Calculated properties

YScSn2 (Pmc21) | r²SCAN | unscreened plasma frequency: 3.31 eV | rms band velocity at the Fermi level: 4.77 ×10⁵ m/s | product of electrical resistivity ρ and carrier mean free path λ: 21.7 ×10⁻¹⁶ Ω m² | minimum plasma frequency: 1.82 eV | maximum plasma frequency: 4.93 eV | resistivity–mean free path product along the best axis: 9.73 ×10⁻¹⁶ Ω m²
trigonal EuSnTeO6 (No. 149), for T = 300 K | r²SCAN | lattice thermal conductivity (k_L): 5.6 W/mK | κ_L (isotopically pure): 5.6 W/mK | lattice thermal conductivity at a grain size of 100 nm: 3.9 W/mK | lattice thermal diffusivity: 2.5 mm²/s | constant-volume volumetric heat capacity ρc_v: 2.24 MJ/(m³ K) | anharmonic linewidth/frequency (heat-capacity-weighted, %): 1.9
monoclinic LuTiO3Cl (No. 12), for T = 600 K | r²SCAN | median speed of the phonons responsible for heat conduction along the hardest heat-flow direction: 1.7 km s⁻¹ | median phonon lifetime (heat-carrying modes, minimum-κ direction): 6.3 ps
monoclinic Rh3Ni4 (No. 12) | PET-OMat-S (machine-learned potential) (remark: without LO-TO splitting) | highest optical phonon frequency at Γ: 246 cm^-1